VFe₃Si₂ [P3̄m1, no. 164]
functional: r2SCAN+SOC
local orbital moment on V for spin quantisation along the a axis: -0.001 μB

InCr2Te4 [Fd-3m]
functional: r2SCAN+SOC
local orbital moment on Cr for spin quantisation along the a axis: 0.008 μB
local orbital moment on Te for spin quantisation along the a axis: 0.006 μB

VNi₂Pt₂ [C2/m, no. 12]
functional: r2SCAN+SOC
Pt orbital moment for magnetization along the b axis: 0.028 μB

Ti₂Fe₃Si₄ [Cmce, no. 64]
functional: r2SCAN+SOC
local orbital moment on Ti for spin quantisation along the a axis: 0.003 μB

VMn₆Al₅ [Immm, no. 71]
functional: r2SCAN+SOC
V orbital moment for magnetization along the b axis: -0.021 μB
local orbital moment on V for spin quantisation along the a axis: -0.020 μB

Ca₂CrNbO₆ [Fm3̄m, no. 225]
functional: r2SCAN+SOC
orbital magnetic moment of chromium with spins along c: -0.026 μB
orbital magnetic moment of niobium with spins along c: -0.002 μB
local orbital moment on Cr for spin quantisation along the a axis: -0.026 μB
local orbital moment on Nb for spin quantisation along the a axis: 0.000 μB

V₂MnAl [Immm, no. 71]
functional: r2SCAN+SOC
V orbital moment for magnetization along the b axis: -0.025 μB
local orbital moment on V for spin quantisation along the a axis: -0.019 μB

LiCrV₂O₇ [C2, no. 5]
functional: r2SCAN+SOC
Cr orbital moment for magnetization along the b axis: -0.028 μB

Zr2TiIn [C2/m]
functional: r2SCAN+SOC
Zr orbital moment for magnetization along the b axis: -0.002 μB

Sc₂CoAgSn₂ [P3m1, no. 156]
functional: r2SCAN+SOC
local orbital moment on Co for spin quantisation along the a axis: 0.084 μB

Ni2RhGe [P4/mmm]
functional: r2SCAN+SOC
orbital magnetic moment of nickel with spins along c: 0.027 μB
orbital magnetic moment of rhodium with spins along c: 0.006 μB
local orbital moment on Ni for spin quantisation along the a axis: 0.023 μB
local orbital moment on Rh for spin quantisation along the a axis: 0.005 μB

Cu6VWSe8 [F-43m]
functional: r2SCAN+SOC
orbital magnetic moment of vanadium with spins along c: -0.010 μB
orbital magnetic moment of tungsten with spins along c: -0.002 μB
local orbital moment on V for spin quantisation along the a axis: -0.014 μB
local orbital moment on W for spin quantisation along the a axis: -0.015 μB

CrFe₂Ni [I4/mmm, no. 139]
functional: r2SCAN+SOC
orbital magnetic moment of nickel with spins along c: 0.023 μB
local orbital moment on Ni for spin quantisation along the a axis: 0.027 μB

SrCo₂SbN [Cmcm, no. 63]
functional: r2SCAN+SOC
orbital magnetic moment of cobalt with spins along c: 0.085 μB

TlGeVI₆ [P312, no. 149]
functional: r2SCAN+SOC
orbital magnetic moment of vanadium with spins along c: -0.062 μB
V orbital moment for magnetization along the b axis: -0.057 μB

Mo₂Fe₃B₂ [Cmmm, no. 65]
functional: r2SCAN+SOC
orbital magnetic moment of molybdenum with spins along c: -0.002 μB